First-principles data

Q: What does PBEsol + spin-orbit coupling give for In₂Hg₂Sr [I4/mmm]?
A: The electron phonon coupling lambda is 0.49, the three lowest branches share of lambda is 41 %, the superconducting temperature is 0.41 K, the superconducting temperature anisotropic is 0.41 K, the superconducting temperature by McMillan's formula is 0.49 K and the superconducting temperature by Allen and Dynes formula is 0.50 K.

Task: estimate the TASK result for Hg₃SnMg₂Se₃Te₃ [Cm] (remark: doubtful).
Answer: hole mass (harmonic mean over directions) 1.561 m_e

Q: What does r2SCAN give for Ni2Pd8Al [C2/m]?
A: The states at the Fermi level per eV per atom of its element (Ni 3d) is 1.07, the states at the Fermi level per eV per atom of its element (Pd 4d) is 0.63 and the states at the Fermi level per eV per atom of its element (Al 3p) is 0.22.

Q: What does r2SCAN give for Cu₂Mg₉Y [I4₁/amd]?
A: The electrons per atom (filled shells, Y 4d) is 2.6, the band centre from the Fermi level (filled shells, Y 4d) is -1.12 eV, the electrons per atom (filled shells, Cu 3d) is 9.9 and the band centre from the Fermi level (filled shells, Cu 3d) is -2.99 eV.